Computed values

When rhombohedral YK3I6 (R-3) is calculated with r2SCAN, the unit cell volume (hexagonal axes, Z = 3) is 1439 Å³.
We ran r2SCAN+U on O1-NiO2 (P-3m1) and found that its unit cell volume is 30.81 Å³ and its number of formula units Z is 1.
We ran r2SCAN on cubic SnAg2Yb (Fm-3m) and found that its cell volume V (16 atoms) is 337.9 Å³.
When monoclinic Ga6P3As2Sb (Cm) is calculated with MACE-MPA-0+D3(BJ) (machine-learned potential), the unit cell volume (Z = 2) is 536.7 Å³.
When Ba12FeRu3O28 (P1) is calculated with r2SCAN, the unit-cell volume is 690.8 Å³ and the number of atoms in the cell is 44.
When tetragonal CdSnO2 (I4mm) is calculated with PBE+D3(BJ), the unit cell volume is 149.8 Å³, the number of formula units Z is 2 and the volume per atom is 18.72 Å³.
We ran BKS (force field) on low quartz (SiO2) and found that its unit cell volume is 114.5 Å³, its number of formula units Z is 3 and its volume per atom is 12.72 Å³.
We ran PBEsol on IrCu2Al3 (Fmm2) and found that its cell volume V (24 atoms) is 327.5 Å³.
We ran r2SCAN on tetragonal Ni2LaSi2 (I4/mmm) and found that its volume of the conventional unit cell (10 atoms) is 162.8 Å³ and its volume per atom is 16.28 Å³.
When tetragonal Pd2SrGeP (I4mm) is calculated with r2SCAN+SOC, the volume of the unit cell (Z = 2) is 187.1 Å³.
We ran PBEsol on tetragonal Mo2VSiN2 (P4mm) and found that its conventional cell volume is 66.57 Å³ and its number of atoms in the cell is 6.
When Pb2Si2CGe3 (Pmm2) is calculated with SCAN, the conventional cell volume is 183.4 Å³ and the number of formula units Z is 1.
When orthorhombic Ni4PtCo2Fe (Pmmm) is calculated with r2SCAN, the conventional cell volume is 91.62 Å³ and the number of formula units Z is 1.
When triclinic CaKI2Br (P1) is calculated with PET-OMat-S (machine-learned potential), the volume of the unit cell (Z = 2) is 437.9 Å³.
When triclinic Nb2K4Si8O23 (P-1) is calculated with r2SCAN, the unit-cell volume (37 atoms) is 535.8 Å³ and the volume per atom is 14.48 Å³.
We ran r2SCAN on Nb3Ni2AgAl15 (Cm) and found that its unit cell volume (Z = 2) is 665.4 Å³.